First-principles data

With r²SCAN, we obtain for SrAlSiH [#156] (T = 600 K) a lattice thermal conductivity within one 100 nm grain (a) of 4.0 W/(m K), a lattice thermal conductivity within one 100 nm grain (b) of 4.0 W/(m K) and a lattice thermal conductivity within one 100 nm grain (c) of 2.1 W/(m K). With r²SCAN, we obtain for Au₂RuO₅ [#74] a volume of 14 Å³ per atom.